DFT results

Calculations on CuMgZnF6 in P42nm with r2SCAN and HSE06 yield a static dielectric constant κ of 6.4.
With HSE06 + spin-orbit coupling, we obtain for holes in monoclinic Ca3SiN3F in C2/c, No. 15 a Seebeck coefficient at 900 K and a carrier concentration of 1e+18 cm⁻³ of 819 μV K⁻¹, a Seebeck coefficient at 900 K and a carrier concentration of 1e+19 cm⁻³ of 621 μV K⁻¹, a Seebeck coefficient at 900 K and a carrier concentration of 1e+20 cm⁻³ of 423 μV K⁻¹ and a Seebeck coefficient at 900 K and a carrier concentration of 1e+21 cm⁻³ of 227 μV K⁻¹.
Calculations on karrooite (MgTi2O5) in Cmcm with GW (G0W0@r2SCAN) yield a computed band gap E_g of 4.92 eV. In experiments on it, the band gap is 3.4 eV (pseudobrookite).
Calculations on GdSi on Si(110), with segregated Se with DFT-r2SCAN yield an energy per unit interface area of 0.48 J m⁻².
With HSE06+D3(BJ), we obtain for trigonal Ga6Se5S in P3m1, No. 156 (+2.4% uniaxial deformation along [1-100], cell otherwise fixed) a lowest zone-centre optic mode frequency (negative when imaginary) of 18.44 cm⁻¹.
Calculations on monoclinic K2ThIBr5 in Cm, No. 8 with HSE06+D3(BJ) (remark: doubtful) yield a hole effective mass (harmonic mean over directions) of 1.800 m_0.
Calculations on a film of TiAl3(001) (I4/mmm) on K2Se(111) (Fm-3m), lattice match 3 with r2SCAN+rVV10 yield a minimum atom–atom distance between film and substrate of 2.73 angstrom and a dipole potential step across the interface of 3.83 eV.
Calculations on AgGaSn in P4/nmm with DFT-HSE06 yield a computed band gap E_g of 0.00 eV.
Calculations on triclinic BaCdP2O7 in P-1, No. 2 with DFT-r2SCAN yield a main component V_zz of the EFG tensor at Ba of 9.68 ×10²¹ V/m², a η of the EFG at Ba of 0.61, a magnitude of the Ba quadrupole coupling constant of 55.2 MHz, a maximum barium nuclear quadrupole resonance (NQR) frequency of 29.3 MHz, a main component V_zz of the EFG tensor at Cd of 11.6 ×10²¹ V/m² and a η of the EFG at Cd of 0.32.
Calculations on tetragonal CaYNi4P4 in P4/mmm, No. 123 with DFT-r2SCAN yield an imaginary dielectric function ε_2 (interband only) at 0.5 eV of 30, an imaginary dielectric function ε_2 (interband only) at 0.75 eV of 27, an imaginary dielectric function ε_2 (interband only) at 1 eV of 21, an imaginary dielectric function ε_2 (interband only) at 1.25 eV of 19, an imaginary dielectric function ε_2 (interband only) at 1.5 eV of 17 and an imaginary dielectric function ε_2 (interband only) at 2 eV of 12.
Calculations on monoclinic La3SbPN in P21/m, No. 11 with r2SCAN+rVV10 yield a d_NN(La–N) of 2.24 angstrom, a d_NN(La–P) of 2.86 angstrom and a d_NN(La–Sb) of 3.23 angstrom.
With r2SCAN+rVV10, we obtain for SbSe2 in C2/m an E_hull of 0.0 meV/atom, an E_coh of 2.98 eV per atom, a calculated density of 5.64 g cm⁻³ and a formation enthalpy with spin-orbit coupling of -0.235 eV per atom.
With DFT-r2SCAN, we obtain for triclinic Li16Zn8Ge8O31(O2) in P1, No. 1 a bulk modulus of 88 GPa.
Calculations on monoclinic Bi4Ge5IrO18 in Pm, No. 6 with DFT-r2SCAN yield a bulk modulus of 52 GPa.
Calculations on HgZn2S2Te in P3m1 with Stillinger-Weber (force field) yield a Hill-averaged shear modulus G_H of 28.02 GPa, an E_Hill of 76.22 GPa, a c11 of 146.2 GPa, a c12 of 79.57 GPa, a c13 of 65.02 GPa and a c33 of 116.2 GPa.
With PBEsol, with the gap widened to HSE06's, we obtain for Ag2WSe4 in I-42m a high-frequency dielectric constant with the band gap corrected to the HSE06 value of 7.3 and a static dielectric constant ε_0 with a scissor correction to the HSE06 gap of 7.8.